Calculations on Lu2NS (P63/mmc) with r2SCAN yield a S 3p PDOS per atom integrated over occupied states of 4.6 and a centre of gravity of the occupied S 3p states with respect to the Fermi energy of -5.11 eV.
Calculations on Cd1 O4 Te1 (P2/c, no. 13) with r2SCAN yield a Cd 4d PDOS per atom integrated over occupied states of 9.9, a cadmium 4d band centre (filled states only, valence band top at zero) of -5.98 eV, a Te 5s PDOS per atom integrated over occupied states of 0.7, a tellurium 5s band centre (filled states only, valence band top at zero) of -9.93 eV, a Te 5p PDOS per atom integrated over occupied states of 1.3 and a tellurium 5p band centre (filled states only, valence band top at zero) of -5.57 eV.
Calculations on Br1 Cl5 In3 (Cmmm, no. 65) with r2SCAN+rVV10 yield an In 5s PDOS per atom integrated over occupied states of 1.4, an indium 5s band centre (filled states only, valence band top at zero) of -3.45 eV, an In 5p PDOS per atom integrated over occupied states of 1.1, a Br 4p PDOS per atom integrated over occupied states of 5.3, a bromine 4p band centre (filled states only, valence band top at zero) of -2.56 eV and a Cl 3p PDOS per atom integrated over occupied states of 5.4.
With r2SCAN+rVV10, we obtain for O1 Te1 V1 (Pmmn, no. 59) a Te 5p PDOS per atom integrated over occupied states of 4.3 and a centre of gravity of the occupied Te 5p states with respect to the Fermi energy of -2.98 eV.
Calculations on Co2 Te1 Y5 (I4/mcm, no. 140) with r2SCAN yield a Te 5p PDOS per atom integrated over occupied states of 4.5 and a centre of gravity of the occupied Te 5p states with respect to the Fermi energy of -4.42 eV.
Calculations on Co1 Fe1 V2 Zr2 (Amm2, no. 38) with r2SCAN yield a Zr 4d PDOS per atom integrated over occupied states of 3.2, a centre of gravity of the occupied Zr 4d states with respect to the Fermi energy of -1.75 eV, a V 3d PDOS per atom integrated over occupied states of 4.0, a centre of gravity of the occupied V 3d states with respect to the Fermi energy of -1.44 eV, a Fe 3d PDOS per atom integrated over occupied states of 6.7 and a centre of gravity of the occupied Fe 3d states with respect to the Fermi energy of -2.61 eV.
Calculations on Ag1 Bi2 F1 Se3 (P2₁/m, no. 11) with r2SCAN yield a Se 4p PDOS per atom integrated over occupied states of 4.6, a selenium 4p band centre (filled states only, valence band top at zero) of -2.44 eV, a F 2p PDOS per atom integrated over occupied states of 5.6 and a fluorine 2p band centre (filled states only, valence band top at zero) of -5.10 eV.
Calculations on Cl8 Mn1 Sn2 Tl1 (P1̄, no. 2) with r2SCAN+U+rVV10 yield a Tl 6s PDOS per atom integrated over occupied states of 2.0, a thallium 6s band centre (filled states only, valence band top at zero) of -3.17 eV, a Tl 6p PDOS per atom integrated over occupied states of 0.7, a Mn 3d PDOS per atom integrated over occupied states of 5.1, a manganese 3d band centre (filled states only, valence band top at zero) of -3.90 eV and a Sn 5s PDOS per atom integrated over occupied states of 1.9.
With r2SCAN, we obtain for Al1 F6 K2 Tl1 (R3̄, no. 148) an Al 3p PDOS per atom integrated over occupied states of 0.5, an aluminum 3p band centre (filled states only, valence band top at zero) of -3.59 eV, a F 2p PDOS per atom integrated over occupied states of 5.7 and a fluorine 2p band centre (filled states only, valence band top at zero) of -2.40 eV.
With r2SCAN, we obtain for LaNiAlN (P4/nmm) an Al 3p PDOS per atom integrated over occupied states of 1.9, a centre of gravity of the occupied Al 3p states with respect to the Fermi energy of -2.93 eV, a N 2p PDOS per atom integrated over occupied states of 4.1 and a centre of gravity of the occupied N 2p states with respect to the Fermi energy of -3.16 eV.
Calculations on Ca2 P1 Sn1 (Cmcm, no. 63) with r2SCAN+rVV10 yield a Sn 5s PDOS per atom integrated over occupied states of 1.7, a centre of gravity of the occupied Sn 5s states with respect to the Fermi energy of -6.87 eV, a Sn 5p PDOS per atom integrated over occupied states of 3.0, a centre of gravity of the occupied Sn 5p states with respect to the Fermi energy of -1.74 eV, a P 3p PDOS per atom integrated over occupied states of 4.9 and a centre of gravity of the occupied P 3p states with respect to the Fermi energy of -1.46 eV.
Calculations on As1 Pd1 Sm1 (P6₃mc, no. 186) with r2SCAN yield a Sm 5d PDOS per atom integrated over occupied states of 2.0, a centre of gravity of the occupied Sm 5d states with respect to the Fermi energy of -3.36 eV, a Pd 4d PDOS per atom integrated over occupied states of 9.3, a centre of gravity of the occupied Pd 4d states with respect to the Fermi energy of -3.83 eV, an As 4s PDOS per atom integrated over occupied states of 1.5 and a centre of gravity of the occupied As 4s states with respect to the Fermi energy of -11.94 eV.
Calculations on Ba1 Cl5 Cs1 Li2 (P4/mmm, no. 123) with r2SCAN+rVV10 yield a Cs 5p PDOS per atom integrated over occupied states of 6.0, a cesium 5p band centre (filled states only, valence band top at zero) of -5.71 eV, a Ba 5p PDOS per atom integrated over occupied states of 6.0, a barium 5p band centre (filled states only, valence band top at zero) of -10.30 eV, a Cl 3p PDOS per atom integrated over occupied states of 5.8 and a chlorine 3p band centre (filled states only, valence band top at zero) of -1.01 eV.
Calculations on C3 Nb2 Si3 Ta4 (C2/c, no. 15) with r2SCAN yield a C 2p PDOS per atom integrated over occupied states of 3.2 and a centre of gravity of the occupied C 2p states with respect to the Fermi energy of -4.98 eV.
Calculations on Np1 O6 Rb2 Tl3 (C2/m, no. 12) with r2SCAN yield a Rb 4p PDOS per atom integrated over occupied states of 5.9, a rubidium 4p band centre (filled states only, valence band top at zero) of -9.97 eV, a Tl 6s PDOS per atom integrated over occupied states of 1.7, a thallium 6s band centre (filled states only, valence band top at zero) of -3.73 eV, a Tl 6p PDOS per atom integrated over occupied states of 0.7 and a thallium 6p band centre (filled states only, valence band top at zero) of -2.51 eV.
With r2SCAN, we obtain for Mg2 Sn2 Y1 Zn1 (Pmc2₁, no. 26) an Y 4d PDOS per atom integrated over occupied states of 2.3, a centre of gravity of the occupied Y 4d states with respect to the Fermi energy of -2.54 eV, a Zn 3d PDOS per atom integrated over occupied states of 10, a centre of gravity of the occupied Zn 3d states with respect to the Fermi energy of -7.84 eV, a Sn 5s PDOS per atom integrated over occupied states of 1.6 and a centre of gravity of the occupied Sn 5s states with respect to the Fermi energy of -8.03 eV.
With r2SCAN, we obtain for La3 Pd2 Rh7 (R3̄m, no. 166) a La 5d PDOS per atom integrated over occupied states of 2.1, a centre of gravity of the occupied La 5d states with respect to the Fermi energy of -2.53 eV, a La 4f PDOS per atom integrated over occupied states of 0.2, a centre of gravity of the occupied La 4f states with respect to the Fermi energy of -1.75 eV, a Rh 4d PDOS per atom integrated over occupied states of 8.2 and a centre of gravity of the occupied Rh 4d states with respect to the Fermi energy of -2.26 eV.
Calculations on Ag5 Ca4 Si3 (Cm, no. 8) with r2SCAN yield an Ag 4d PDOS per atom integrated over occupied states of 9.8, a centre of gravity of the occupied Ag 4d states with respect to the Fermi energy of -5.35 eV, a Si 3p PDOS per atom integrated over occupied states of 3.7 and a centre of gravity of the occupied Si 3p states with respect to the Fermi energy of -2.67 eV.
Calculations on As2 La1 Pd5 (Immm, no. 71) with r2SCAN yield an As 4s PDOS per atom integrated over occupied states of 1.5, a centre of gravity of the occupied As 4s states with respect to the Fermi energy of -12.08 eV, an As 4p PDOS per atom integrated over occupied states of 3.5 and a centre of gravity of the occupied As 4p states with respect to the Fermi energy of -4.41 eV.
Calculations on Ge2 In1 Sc2 (P4/mbm, no. 127) with r2SCAN yield a Ge 4s PDOS per atom integrated over occupied states of 1.3, a centre of gravity of the occupied Ge 4s states with respect to the Fermi energy of -9.37 eV, a Ge 4p PDOS per atom integrated over occupied states of 3.1 and a centre of gravity of the occupied Ge 4p states with respect to the Fermi energy of -3.59 eV.
Calculations on Sc2Fe2C3 (C2/m) with r2SCAN yield a Sc 3d PDOS per atom integrated over occupied states of 1.8, a Fe 3d PDOS per atom integrated over occupied states of 6.6, a centre of gravity of the occupied Fe 3d states with respect to the Fermi energy of -3.08 eV, a C 2p PDOS per atom integrated over occupied states of 3.4 and a centre of gravity of the occupied C 2p states with respect to the Fermi energy of -3.94 eV.
With r2SCAN+rVV10, we obtain for C₆H₄N₄O₃Zn (P2₁/c, no. 14) a N 2p PDOS per atom integrated over occupied states of 3.1, a nitrogen 2p band centre (filled states only, valence band top at zero) of -4.89 eV, a H 1s PDOS per atom integrated over occupied states of 0.7 and a hydrogen 1s band centre (filled states only, valence band top at zero) of -6.04 eV.
With r2SCAN, we obtain for Ba1 Ga1 Zn1 (Cmce, no. 64) a Ga 4p PDOS per atom integrated over occupied states of 3.1 and a centre of gravity of the occupied Ga 4p states with respect to the Fermi energy of -1.65 eV.
With r2SCAN+U, we obtain for Ba2 Mn1 O6 Sn1 (Fm3̄m, no. 225) a Sn 5p PDOS per atom integrated over occupied states of 0.9, a tin 5p band centre (filled states only, valence band top at zero) of -4.20 eV, an O 2p PDOS per atom integrated over occupied states of 5.2 and an oxygen 2p band centre (filled states only, valence band top at zero) of -1.95 eV.